First-principles data

Calculations on N$_6$Zn (C2) with PBEsol+D3 yield a calculated maximum gap around the Fermi energy of 3.822 eV and a calculated energy of the lowest unoccupied state relative to the highest occupied state of 3.822 eV.

With r²SCAN, we obtain for AgScZn$_{11}$ (C2/m) a volume-specific absorption cross-section σ$_{abs}$/V of a small sphere in H₂O (400–700 nm) of 10 μm²/μm³ and a volume-specific absorption cross-section σ$_{abs}$/V of a small sphere in H₂O (700–1350 nm) of 4.0 μm²/μm³.

Calculations on Mn substituting for Ru (6-fold site) in Sc4Ru7Ge6 (Im-3m) (1 in 14) with HSE (remark: doubtful) yield a net μ$_{spin}$ per cell of 1.567 μB.

With DD-RSH-CAM, we obtain for hydrogen in an interstitial position in perovskite potassium magnesium fluoride (remark: further charges may be stable) a (+/−) CTL above the VBM of 9.78 eV and a (+/−) CTL below the CBM of 4.25 eV.

With r²SCAN, we obtain for F$_6$LiPbY (P-31c) a shortest Li–F bond length of 2.06 Å, a shortest Y–F bond length of 2.17 Å and a shortest Pb–F bond length of 2.48 Å.

Calculations on the TiSi$_2$(010) (Fddd)/CaBr$_2$(110) interface with r²SCAN+rVV10 yield a smallest cross-interface atomic separation of 2.66 Å and an interfacial dipole energy of -0.24 eV.

Calculations on Ba2ZrS4 (Pnma) with r²SCAN+rVV10 yield a ΔE$_{hull}$ of 103 meV per atom, an E$_{coh}$ per atom of 5.39 eV/atom and a volumetric mass density of 3.97 g cm⁻³.

Calculations on Cs2SI4 (I4/mmm) with SCAN+rVV10 (remark: doubtful) yield a harmonic mean of the directional hole effective masses of 4.816 m₀.

With r²SCAN+rVV10, we obtain for amorphous Ge18Se49Te22S11 (remark: a learned potential made the glass) a gravimetric density of 4.404 g cm⁻³, an E of 14.807 GPa, a mean coordination number (MCN) of 2.387, a mean bond length ⟨d⟩ of 2.429 Å and an energy of formation from the elements of -0.081 eV/atom.

Calculations on the SiGe(110)–Ir$_2$Si interface with r²SCAN with HSE06 band edges yield a barrier height Φ$_{Bn}$ of 0.82 eV and a barrier height Φ$_{Bp}$ of 0.22 eV.

With r²SCAN, we obtain for GeZr$_3$ (P4$_2$/n) (at 600 kelvin) (remark: metallic, and in good metals electrons carry most of the heat; the lattice part leaves out scattering by electrons, so may be too high) a κ$_L$ along a of 2.2 W/(m K), a κ$_L$,b of 2.2 W/(m K) and a phonon thermal conductivity parallel to c of 2.5 W/(m K).

With r²SCAN+U, we obtain for TlMnCl$_3$ (thallium manganese chloride) (Pnma) a highest spin moment in any atom-centred sphere of 4.47 μB, a mean spin splitting ⟨ΔE$_s$⟩ of the filled bands (topmost 1 eV) of 0.017 eV, a mean spin-splitting energy over the first 1 eV of the unoccupied bands of 0.014 eV and an energy of the lowest competing magnetic order relative to the lowest altermagnetic order of 4.7 meV per magnetic atom. When TlMnCl3 (phase not stated) is measured, the ordered moment is 4.7 μB (for Mn, 4.2 K, neutron diffraction).

With r²SCAN with spin–orbit coupling, we obtain for p-type carriers in NaO$_2$Tb (I4$_1$/amd) a maximum power factor per unit relaxation time (PF/τ) at 300 K of 58 ×10¹⁰ W/(m K² s), a maximum power factor per unit relaxation time (PF/τ) at 600 K of 84 ×10¹⁰ W/(m K² s) and a maximum power factor per unit relaxation time (PF/τ) at 900 K of 88 ×10¹⁰ W/(m K² s).

Calculations on Np$_3$S$_8$SnTl$_2$ (R3m) with r²SCAN+rVV10 yield an absolute local spin moment on Np including SOC of 2.75 μB.

With r²SCAN, we obtain for Ag$_3$Mg$_2$O$_6$Pt (C2/m) a bulk elastic modulus of 129 GPa.

With HSE, we obtain for hydrogen in an interstitial position in CdTe$_2$Zn (I-42d) a (+/−) CTL above the VBM of 1.15 eV and a (+/−) CTL below the CBM of 0.73 eV.

Calculations on Ag$_3$AuPt$_3$ (P6$_3$/m) with r²SCAN yield an enthalpy of formation of -0.01 eV/atom.

Calculations on a sheet of Ag2BrI (two layers, parallel, I over a hollow) with r²SCAN+D3(BJ) yield a bilayer E$_{bind}$ per unit area of 0.236 J/m^2.

Calculations on RhAgZn2 (P4/mmm) with r²SCAN yield a Rh 4d PDOS at E$_F$ (states/eV/Rh atom) of 0.34, an Ag 4d PDOS at E$_F$ (states/eV/Ag atom) of 0.039 and a Zn 3d PDOS at E$_F$ (states/eV/Zn atom) of 0.010.

With HSE, we obtain for a complex of a silicon vacancy and a silicon vacancy in zinc-blende GeSi (ordered alloy phase) (remark: v_Si–v_Si(-2) can rearrange into a lower defect; v_Si–v_Si can rearrange into a lower defect) a defect magnetic moment μ in the q = -2 state of 0 μB.

With HSE, we obtain for a complex of a nitrogen dopant on an oxygen site and copper in an interstitial position in monoclinic hafnium oxide (P2$_1$/c) (remark: the host may rearrange around N_O–Cu_i(+6); N_O–Cu_i(+6) may not be converged; another spin is within 0.1 eV) a defect magnetic moment μ in the q = +6 state of 2 μB.

With r²SCAN, we obtain for Cu$_2$MgSc (Fm-3m) an electrical resistivity of a square nanowire 8 nm wide at 300 K (r2SCAN) of 20.0 uOhm cm.

Calculations on AuF$_6$Hf (I4/mmm) with r²SCAN yield a basal-plane hole effective mass of 0.91 m₀.

With r²SCAN+rVV10, we obtain for the Ru(10-11)/SrCu$_2$O$_2$(100) interface a smallest cross-interface atomic separation of 2.16 Å and an interfacial dipole energy of 1.77 eV.